Calculations on In4Se3 (space group Pnnm) (calculated at 300 K) with r²SCAN+rVV10 yield a median vg (heat carriers, highest-κ direction) of 1.1 km s⁻¹ and a τ_median of heat carriers along the axis of largest κ of 8.3 ps.